{"compound": "Sc4Se4S", "space_group": "P-1", "method": "r²SCAN", "magnetic moment per formula unit [μB]": 0.00}
{"compound": "Cu2NiPd4 intermetallic", "space_group": "C2/m", "method": "BEEF-vdW", "remark": "another spin order may be lower", "total spin moment per formula unit [μB]": 1.4}
{"compound": "LiTlSnF6 (lithium thallium tin fluoride)", "space_group": "P312", "method": "r²SCAN+rVV10", "magnetic moment [μB/formula unit]": 0.00}
{"compound": "Sr2SnSeS3", "space_group": "Ama2", "method": "r²SCAN+rVV10", "total spin moment [μB per formula unit]": 0.00}
{"compound": "VSbO3", "space_group": "Pnma", "method": "r²SCAN+U", "total magnetization per formula unit [μ_B]": 2.0}
{"compound": "L21 Ni2MnIn", "method": "MS2", "net magnetic moment [μB per formula unit]": 5.14}
{"compound": "V8GeSi9As6", "space_group": "Pmm2", "method": "r²SCAN", "net magnetic moment [μB/formula unit]": 0.00}
{"compound": "AgMgF3 (silver magnesium fluoride)", "space_group": "R-3c", "method": "r²SCAN+rVV10", "magnetic moment [μB/formula unit]": 0.00}